Computed values

| crystal | space group | method | result |
|---|---|---|---|
| V-Ru-Zn compound V₃Ru₄Zn | R-3m | r2SCAN+SOC | cell volume V (hexagonal axes) 318.4 Å³; number of atoms in the cell 24 |
| TaNi3GeSi3 | Pm | DFT (r2SCAN) | cell volume V (Z = 1) 106.8 Å³; volume per atom 13.34 Å³ |
| zinc scandium tungsten oxide (ZnSc₁₁W₁₂O₄₈) | P1 | r2SCAN+U | cell volume V (Z = 1) 839.5 Å³; volume per atom 11.66 Å³ |
| GeSi₂As | P-3m1 | r2SCAN+D4 | cell volume V 177.3 Å³; number of formula units Z 2 |
| C₂H₇N₃O₂ | P-1 | PET-OMat-S+D3(BJ) (machine-learned potential) | cell volume V 221.4 Å³; number of atoms in the cell 28 |
| Ca3N2 | R-3c | PET-OMAD-S (machine-learned potential) | cell volume V (hexagonal axes) 531.0 Å³; number of atoms in the cell 30 |
| Ti-Zn compound Ti₃Zn | I4/mmm | PET-OMAD-S (machine-learned potential) | cell volume V (Z = 2) 124.7 Å³ |
| MgZnS2 | Cm | DFT (r2SCAN) | cell volume V 337.5 Å³; number of formula units Z 4 |
| barium aluminum gallium oxide (Ba₄AlGa₃O₁₀) | Fmm2 | r2SCAN+rVV10 | cell volume V 1062 Å³; number of formula units Z 4 |
| indium aluminum antimonide (InAl₂Sb₃) | Imm2 | PET-OMAD-S (machine-learned potential) | cell volume V 369.4 Å³; number of formula units Z 2 |
| nickel gallium germanide (Ni₄GaGe) | Pmc2₁ | DFT (r2SCAN) | cell volume V 137.3 Å³; number of atoms in the cell 12 |
| Hf₄AsN₂S | P-6m2 | optB88-vdW | cell volume V 119.2 Å³; number of formula units Z 1; volume per atom 14.90 Å³ |